DFT results

Task: estimate the r2SCAN result for PdPt2Cu2 [Cmmm].
Answer: volume 14.0 Å³ per atom

Q: What does r2SCAN give for Pb2SrCs3F9 [#164]?
A: The field gradient Vzz (Sr) is 0.006 ×10²¹ V/m², the field gradient's asymmetry (Sr) is 0.00, the quadrupole coupling size (Sr) is 0.046 MHz, the highest NQR line (Sr) is 0.008 MHz, the field gradient Vzz (Pb) is 0.029 ×10²¹ V/m² and the field gradient's asymmetry (Pb) is 0.00.

Task: estimate the r²SCAN with spin–orbit coupling result for CoPd3 [Pm-3m].
Answer: orbital moments (spins along a, Co) 0.089 μB and orbital moments (spins along a, Pd) 0.029 μB

Q: What does r²SCAN+rVV10 with dielectric-dependent hybrid r²SCAN band edges give for B3 beryllium telluride (110) grown on tetragonal cadmium tin phosphide (110), lattice match 4 (remark: this method missed its lab check)?
A: The valence offset (film less substrate) is -0.24 eV and the conduction offset (film less substrate) is 1.20 eV.

Task: estimate the r²SCAN with HSE06 band edges result for a gadolinium substitutional on strontium in strontium vanadate fluorapatite (V3Sr5O12F) (6h site at (0.01, 0.25, 0.25)) (remark: further charges may be stable).
Answer: emission width at 300 K (hole capture at charge 0) 0.53 eV

Task: estimate the optB86b-vdW result for β-Sn [#141].
Answer: density of states within about 0.2 eV of the Fermi level 0.481 states/eV per atom, mean Fermi velocity 12.53 10⁵ m/s, Drude plasma energy (mean over directions) 8.949 eV, Drude plasma energy (in the basal plane) 9.263 eV, Drude plasma energy (along c) 8.284 eV and resistivity times mean free path, ρλ (mean over directions) 8.447 10⁻¹⁶ Ω m²

Q: What does r²SCAN0 give for inverse spinel Fe2NiO4 [#74]?
A: The lattice constant a is 5.895 Å, the lattice constant b is 5.867 Å and the lattice constant c is 8.281 Å.

Task: estimate the r²SCAN with spin–orbit coupling result for free carriers (electrons) in Zr3Ba2O8 [#12].
Answer: highest power factor over relaxation time (with a coefficient of at least 100 microvolt per K, 300 K) 7.0 ×10¹⁰ W/(m K² s)